At the DFT (r2SCAN) level, LaIr2Al2 (space group P4/nmm) shows a unit cell volume of 188.9 Å³ and a number of formula units Z of 2.
According to PET-OMat-S (machine-learned potential), VTe (space group Cmcm, orthorhombic) (remark: doubtful: it relaxed to a cell whose proportions differ from the given one's by over 8%) has a volume of the conventional unit cell of 175.8 Å³ and a number of atoms in the cell of 8.
At the MACE-MPA-0 (machine-learned potential) level, YIrCoO6 (space group P312) (remark: not the ground state) shows a cell volume (9 atoms) of 109.5 Å³ and a volume per atom of 12.17 Å³.
According to PET-OMat-S+D3(BJ) (machine-learned potential), KCO2 (space group C2/m, monoclinic) has a volume of the unit cell of 244.0 Å³ and a number of atoms in the cell of 16.
At the r²SCAN+D3(BJ) level, Cu8P (space group I4/mmm) shows a cell volume V (Z = 2) of 203.2 Å³.
According to DFT (r2SCAN), Zn3Ga4N6 (space group Pnnm) has a unit cell volume of 340.1 Å³, a number of formula units Z of 2 and a volume per atom of 13.08 Å³.
According to DFT-PBEsol, Mg2Co3Cu3C2 (space group P-4m2, tetragonal) has a volume of the unit cell of 110.4 Å³, a number of formula units Z of 1 and a volume per atom of 11.04 Å³.
According to DFT-PBEsol, Fe4Co (space group C2/c, monoclinic) has a unit cell volume (20 atoms) of 196.4 Å³ and a volume per atom of 9.821 Å³.
At the DFT-PBE level, CaMg3O8 (space group R-3, rhombohedral) shows a cell volume V (hexagonal axes, 36 atoms) of 389.4 Å³.
According to DFT (r2SCAN), PbCdS2 (space group I4/mcm, tetragonal) has a unit cell volume of 364.0 Å³ and a number of atoms in the cell of 16.
At the DFT-PBE level, γ-Si3N4 (space group Fd-3m) shows a cell volume (Z = 8) of 472.3 Å³ and a volume per atom of 8.434 Å³.
At the r²SCAN+rVV10 level, K2Cu3S2F (space group R-3m) shows a cell volume V (hexagonal axes) of 514.8 Å³ and a number of formula units Z of 3.
According to DFT (r2SCAN), Co5Pd3 (space group R3m, rhombohedral) has a volume of the conventional unit cell (hexagonal axes) of 301.8 Å³ and a number of formula units Z of 3.
At the r²SCAN+rVV10 level, LiCdGa3Sb4 (space group I222, orthorhombic) shows a unit cell volume of 488.5 Å³ and a number of atoms in the cell of 18.
According to DFT (r2SCAN), La4Zn2O (space group I4/mmm, tetragonal) has a unit cell volume (Z = 2) of 377.3 Å³.
At the DFT-PBEsol level, YRu (space group R-3m) shows a volume of the conventional unit cell (hexagonal axes, Z = 3) of 117.3 Å³.